beta-Li3PO4 / r²SCAN / conduction-band Fröhlich electron–phonon coupling constant 2.14 / polaron binding energy for electrons 205 meV / electron effective mass including polaronic renormalisation 0.94 m0 / hole Fröhlich parameter αh 5.28 / binding energy E_pol of a hole polaron 532 meV / polaron-renormalised hole mass 18 m0
NaNbSe2 in P63/mmc / r²SCAN / conduction-band Fröhlich electron–phonon coupling constant 0.226 / polaron binding energy for electrons 5.5 meV / electron effective mass including polaronic renormalisation 0.61 m0 / hole Fröhlich parameter αh 0.253 / binding energy E_pol of a hole polaron 6.2 meV / polaron-renormalised hole mass 0.75 m0
BaLu2O4 in Pnma, no. 62 / r²SCAN / conduction-band Fröhlich electron–phonon coupling constant 2.20 / polaron binding energy for electrons 144 meV / electron effective mass including polaronic renormalisation 0.96 m0 / mean longitudinal optical phonon energy 64 meV
AgCuAl2Te4 in I-42m, no. 121 / r2SCAN+rVV10 and r2SCAN / conduction-band Fröhlich electron–phonon coupling constant 0.166 / polaron binding energy for electrons 5.6 meV / electron effective mass including polaronic renormalisation 0.15 m0 / hole Fröhlich parameter αh 0.302 / binding energy E_pol of a hole polaron 10 meV / polaron-renormalised hole mass 0.50 m0
KMoO2(PO4) in Fddd / r²SCAN / conduction-band Fröhlich electron–phonon coupling constant 8.59 / hole Fröhlich parameter αh 8.33 / mean longitudinal optical phonon energy 56 meV
TiRuIrAl in F-43m, no. 216 / r²SCAN / conduction-band Fröhlich electron–phonon coupling constant 0.151 / polaron binding energy for electrons 6.2 meV / electron effective mass including polaronic renormalisation 0.47 m0 / hole Fröhlich parameter αh 0.109 / binding energy E_pol of a hole polaron 4.4 meV / polaron-renormalised hole mass 0.24 m0
SO3 in P2_1/c, no. 14 / r2SCAN+rVV10 and r2SCAN / conduction-band Fröhlich electron–phonon coupling constant 2.22 / polaron binding energy for electrons 181 meV / electron effective mass including polaronic renormalisation 1.2 m0 / hole Fröhlich parameter αh 5.34 / binding energy E_pol of a hole polaron 460 meV / mean longitudinal optical phonon energy 79 meV
cubic perovskite RbHgF3 / r²SCAN / conduction-band Fröhlich electron–phonon coupling constant 5.10 / polaron binding energy for electrons 133 meV / electron effective mass including polaronic renormalisation 1.5 m0 / mean longitudinal optical phonon energy 24 meV
titanite-type CaAlSiO4F / r²SCAN / conduction-band Fröhlich electron–phonon coupling constant 2.52 / polaron binding energy for electrons 186 meV / electron effective mass including polaronic renormalisation 0.83 m0 / hole Fröhlich parameter αh 6.83 / mean longitudinal optical phonon energy 71 meV
ordered Mg0.25Cd0.75Se in P-43m, no. 215 / r2SCAN+rVV10 and r2SCAN / conduction-band Fröhlich electron–phonon coupling constant 0.509 / polaron binding energy for electrons 14 meV / electron effective mass including polaronic renormalisation 0.15 m0 / hole Fröhlich parameter αh 1.29 / binding energy E_pol of a hole polaron 35 meV / polaron-renormalised hole mass 1.2 m0
AgGaSnSe4 in I-4, no. 82 / r2SCAN+rVV10 and r2SCAN / conduction-band Fröhlich electron–phonon coupling constant 0.369 / polaron binding energy for electrons 8.3 meV / electron effective mass including polaronic renormalisation 0.17 m0 / hole Fröhlich parameter αh 0.695 / binding energy E_pol of a hole polaron 16 meV / polaron-renormalised hole mass 0.72 m0
AgCoO2 in P6_3/mmc, no. 194 / r2SCAN+U / conduction-band Fröhlich electron–phonon coupling constant 0.362 / polaron binding energy for electrons 18 meV / electron effective mass including polaronic renormalisation 0.72 m0 / mean longitudinal optical phonon energy 50 meV
Zn2GeO4 in R-3 / r²SCAN / conduction-band Fröhlich electron–phonon coupling constant 1.59 / polaron binding energy for electrons 90 meV / electron effective mass including polaronic renormalisation 0.41 m0 / hole Fröhlich parameter αh 6.56 / mean longitudinal optical phonon energy 56 meV
Se2O5 in P2_1/c, no. 14 / r2SCAN+rVV10 and r2SCAN / conduction-band Fröhlich electron–phonon coupling constant 4.27 / polaron binding energy for electrons 248 meV / hole Fröhlich parameter αh 4.50 / binding energy E_pol of a hole polaron 265 meV / polaron-renormalised hole mass 8.5 m0 / mean longitudinal optical phonon energy 56 meV
Cd4ZnS5 in R3m / r²SCAN / conduction-band Fröhlich electron–phonon coupling constant 0.568 / polaron binding energy for electrons 21 meV / electron effective mass including polaronic renormalisation 0.18 m0 / hole Fröhlich parameter αh 1.25 / binding energy E_pol of a hole polaron 47 meV / mean longitudinal optical phonon energy 37 meV
NH4AlF4 in P4_2/mbc, no. 135 / r2SCAN+rVV10 and r2SCAN / conduction-band Fröhlich electron–phonon coupling constant 3.53 / polaron binding energy for electrons 244 meV / electron effective mass including polaronic renormalisation 1.2 m0 / mean longitudinal optical phonon energy 66 meV
PbC10N2H8Br2 in C2/m, no. 12 / r2SCAN+rVV10 and r2SCAN / conduction-band Fröhlich electron–phonon coupling constant 7.00 / hole Fröhlich parameter αh 5.73 / mean longitudinal optical phonon energy 16 meV
β-ZnP2 / r²SCAN / conduction-band Fröhlich electron–phonon coupling constant 0.155 / polaron binding energy for electrons 4.8 meV / electron effective mass including polaronic renormalisation 0.32 m0 / hole Fröhlich parameter αh 0.209 / binding energy E_pol of a hole polaron 6.5 meV / polaron-renormalised hole mass 0.45 m0
Rb2TiSi6O15 in Cc, no. 9 / r²SCAN / conduction-band Fröhlich electron–phonon coupling constant 18.4 / hole Fröhlich parameter αh 12.9 / mean longitudinal optical phonon energy 59 meV
Ca3Ti2O7 in Imm2, no. 44 / r²SCAN / conduction-band Fröhlich electron–phonon coupling constant 3.04 / polaron binding energy for electrons 248 meV / hole Fröhlich parameter αh 3.31 / binding energy E_pol of a hole polaron 269 meV
InS in R3m, no. 160 / r²SCAN / conduction-band Fröhlich electron–phonon coupling constant 0.948 / polaron binding energy for electrons 25 meV / electron effective mass including polaronic renormalisation 0.39 m0 / hole Fröhlich parameter αh 1.75 / binding energy E_pol of a hole polaron 49 meV / mean longitudinal optical phonon energy 27 meV
Ba5(BO3)3Br in C2221 / r²SCAN / conduction-band Fröhlich electron–phonon coupling constant 3.58 / polaron binding energy for electrons 145 meV / electron effective mass including polaronic renormalisation 1.3 m0 / hole Fröhlich parameter αh 8.60 / mean longitudinal optical phonon energy 39 meV
Li3CuO3 in P4_2/mnm, no. 136 / r²SCAN / conduction-band Fröhlich electron–phonon coupling constant 3.16 / polaron binding energy for electrons 167 meV / electron effective mass including polaronic renormalisation 3.2 m0 / mean longitudinal optical phonon energy 50 meV
KScMo2O8 in P-3m1, no. 164 / r²SCAN / conduction-band Fröhlich electron–phonon coupling constant 3.70 / polaron binding energy for electrons 239 meV / electron effective mass including polaronic renormalisation 3.6 m0 / mean longitudinal optical phonon energy 61 meV